Simulation summary

## Fe3Nb2Ni (P6_3/mmc, no. 194)
r2SCAN results
field gradient Vzz (Nb): 1.62 ×10²¹ V/m²
field gradient's asymmetry (Nb): 0.00
quadrupole coupling size (Nb): 12.6 MHz
highest NQR line (Nb): 2.09 MHz
field gradient Vzz (Fe): -4.02 ×10²¹ V/m²
field gradient's asymmetry (Fe): 0.46

## Cl6CoKRu (C2, no. 5)
r²SCAN+U+rVV10 results
calculated least direct gap: 0.63 eV

## In2PdSr (Cmcm, no. 63)
r2SCAN results
electrons per atom (filled shells, Pd 4d): 9.4
band centre from the Fermi level (filled shells, Pd 4d): -3.17 eV
electrons per atom (filled shells, In 5s): 1.3
band centre from the Fermi level (filled shells, In 5s): -5.60 eV
electrons per atom (filled shells, In 5p): 2.3
band centre from the Fermi level (filled shells, In 5p): -2.48 eV

## ordered CoTe0.5Se0.5S (P2_1, no. 4), superlattice period 2 + 2
BEEF-vdW results
remark: doubtful: the cells may be in different spin or electronic states, so their differences needn't come from the stated change
density of states within about 0.4 eV of the Fermi level: 0.774 states/eV per atom

## ordered Mg0.5Zn0.5Te0.5Se0.5 (R3m, no. 160), (10-14) facet
r2SCAN results
surface energy: 0.58 J/m²

## ordered TiPtSn0.5Si0.5 (Pm, no. 6), C_Si defect, 1a site at (0.25, 0, 0.24)
r²SCAN with HSE06 band edges results
unpaired electrons (charge 0): 0.00
unpaired electrons (charge -2): 0.00
unpaired electrons (charge -3): 1

## La2Cu2O5 (Pbam), (010) surface, 5.2 Å film
PBEsol+DMFT results
largest lasting moment of a d shell in the paramagnet: 0.741 μB
largest instantaneous moment of a d shell: 0.907 μB

## CsFeO7Se2 (R32, no. 155)
HSE06 results
calculated least direct gap: 3.66 eV

## Ga3MgPt (I4mm, no. 107)
PBEsol results
energy of formation: -0.41 eV per atom

## Ga2Zr7N7 (P4/nmm)
r2SCAN results
density: 6.95 g/cm³
energy above competing phases: 87 meV/atom
cohesive energy: 6.56 eV/atom
states at Fermi level: 0.30 per eV per atom

## ordered Cs0.5Rb1.5FeO2 (Amm2, no. 38)
PBEsol results
lowest optical phonon at the zone centre (negative if imaginary): -167.9 cm⁻¹

## Ni4Pd2Pt (R3m, no. 160), (11-20) facet, d_slab = 5.3 Å
PBEsol results
work function: 4.87 eV